Computed values

RhK3O4 (space group I4/mmm) | vdW-DF2 | theoretical band-gap energy: 0.00 eV
TaScBa2Se6 (space group R-3m) | HSE06 | theoretical band-gap energy: 0.22 eV
CuGeF6 (space group P-1), (001) biaxial strain, ε∥ = -1.5%, ε⊥ = 0 | r2SCAN | theoretical band-gap energy: 1.14 eV
PbBF4Br (space group C2/m) | HSE06 | theoretical band-gap energy: 4.71 eV
Zr2IrRu3 (space group R-3m), +1.5% biaxial strain in the (0001) plane | HSE06 | theoretical band-gap energy: 0.00 eV
Ti3MnPd4 (space group P4/mmm) | vdW-DF3-opt1 | theoretical band-gap energy: 0.00 eV
AgMoZr6 (space group C2/m), (100) face, film thickness 7.0 Å | r2SCAN | theoretical band-gap energy: 0.00 eV
GaS2 (space group P-1) | HSE06 | theoretical band-gap energy: 2.17 eV
Rh3V2 (space group Immm), under 16 GPa pressure | HSE06 | theoretical band-gap energy: 0.00 eV
Al2B3P4As (space group R3m), (11-20) face, film thickness 5.2 Å | HSE06 (remark: doubtful: the cells may differ in a second way, such as a distortion that only some of them made, so their differences needn't come from the stated change) | theoretical band-gap energy: 0.32 eV
ScWF6 (space group Fm-3m) | HSE06 | theoretical band-gap energy: 0.00 eV
TlTmTe2 (space group R-3m) | LDA+U (remark: not the ground state) | theoretical band-gap energy: 0.00 eV